Simulation summary

crystal, space group, theory, result
ScNaSSe, R3m, r²SCAN-L, volume of the conventional unit cell (hexagonal axes) 284.5 Å³; number of atoms in the cell 12
YRu2AsP, Fmm2, PBEsol, volume of the conventional unit cell 323.5 Å³; number of atoms in the cell 20
Pd4Au2Cu5, C2/m, PET-OMat-S (machine-learned potential), volume of the conventional unit cell (Z = 2) 314.3 Å³
HfNbN2, P-6m2, r²SCAN, volume of the conventional unit cell 45.35 Å³; number of atoms in the cell 4
La2ZrRuAs2O2, P-4m2, r²SCAN, volume of the conventional unit cell (8 atoms) 155.9 Å³
FeMg6Ge2, P-62m, optPBE-vdW, volume of the conventional unit cell 170.6 Å³; number of formula units Z 1; volume per atom 18.95 Å³
Cs2TiBr5I, I4mm, HSE06, volume of the conventional unit cell 688.2 Å³; number of atoms in the cell 18
MgSnBi2, P4/mmm, r²SCAN, volume of the conventional unit cell 112.9 Å³; number of atoms in the cell 4
Y3ThN4, Pm-3m, r²SCAN, volume of the conventional unit cell (8 atoms) 123.3 Å³; volume per atom 15.41 Å³
TaNbCo, Fmmm, SevenNet-l3i5 (machine-learned potential), volume of the conventional unit cell 376.8 Å³; number of atoms in the cell 24
Si2GeN4, Fd-3m, r²SCAN, volume of the conventional unit cell (Z = 8) 493.4 Å³
Cu2ScS3, Cmmm, r²SCAN, volume of the conventional unit cell 211.6 Å³; number of formula units Z 2; volume per atom 17.63 Å³